LuNi4P2 (space group No. 136)
functional: GGA-PBEsol
unit cell volume: 170.8 Å³
number of atoms in the cell: 14
volume per atom: 12.20 Å³

C14H7Cl2FN2O3 (space group No. 2)
functional: r²SCAN+rVV10
cell volume (Z = 2): 645.0 Å³
volume per atom: 11.12 Å³

SrYAuTe3 (space group No. 63)
functional: r²SCAN+rVV10
unit cell volume: 723.1 Å³
number of formula units Z: 4

MgHg2Se3 (space group No. 9)
functional: SevenNet-0 (machine-learned potential)
unit cell volume (24 atoms): 710.1 Å³

AgInSe2O8 (space group C2/m)
functional: r²SCAN
volume of the conventional unit cell (Z = 2): 350.4 Å³
volume per atom: 14.60 Å³

Y6UO12 (space group R-3)
functional: GGA-PBEsol
unit cell volume (hexagonal axes): 787.7 Å³
number of atoms in the cell: 57

CrMoO6 (space group No. 127)
functional: GGA-PBEsol
unit-cell volume (Z = 2): 192.7 Å³

NaSbSe2 (space group R-3m)
functional: BLYP+U
conventional cell volume (hexagonal axes, Z = 3): 338.4 Å³

Pd3Si (space group Pm-3m)
functional: SG4
unit-cell volume: 55.49 Å³
number of formula units Z: 1
volume per atom: 13.87 Å³

TiTaGe2Si2 (space group No. 5)
functional: PET-MAD-S 1.6 (machine-learned potential)
unit cell volume: 179.5 Å³
number of formula units Z: 2

TaNbC2 (space group No. 25)
functional: GGA-PBE
cell volume V: 46.51 Å³
number of formula units Z: 1

Ba2WCuO6 (space group No. 139)
functional: PET-OMat-S (machine-learned potential)
unit-cell volume: 282.5 Å³
number of formula units Z: 2

Au8Zn2Sn (space group No. 12)
functional: GGA-PBEsol
unit-cell volume (Z = 2): 374.4 Å³

Cr5Fe (space group Cmmm)
functional: GGA-PBEsol
remark: doubtful: two programs disagree under PBEsol
unit cell volume: 132.7 Å³
number of atoms in the cell: 12

CaZr(BO3)2 (space group No. 148)
functional: r²SCAN
conventional cell volume (hexagonal axes): 340.5 Å³
number of formula units Z: 3

SrMgAl (space group No. 129)
functional: GGA-PBEsol
conventional cell volume (6 atoms): 172.1 Å³

perovskite CsCaCl3
functional: r²SCAN
unit cell volume (5 atoms): 158.2 Å³

MgS (space group No. 216)
functional: vdW-DF2
cell volume V (Z = 4): 193.8 Å³

Ag3MnCr2Se6 (space group No. 12)
functional: r²SCAN
unit cell volume (Z = 2): 479.3 Å³

Sr2YSbO6 (space group No. 148)
functional: GGA-PBEsol
cell volume (hexagonal axes): 419.0 Å³
number of formula units Z: 3
volume per atom: 13.97 Å³

Hf2SnSiO8 (space group No. 119)
functional: GGA-PBEsol
volume of the conventional unit cell: 283.9 Å³
number of formula units Z: 2

B1 HfN
functional: GGA-PBEsol
unit-cell volume: 91.24 Å³
number of formula units Z: 4
volume per atom: 11.40 Å³

CaAlGaPo4 (space group No. 23)
functional: PET-MAD-S 1.6+D3(BJ) (machine-learned potential)
volume of the conventional unit cell: 463.1 Å³
number of atoms in the cell: 14
volume per atom: 33.08 Å³

B-phase VO2
functional: MACE-MPA-0 (machine-learned potential)
unit cell volume (Z = 8): 289.0 Å³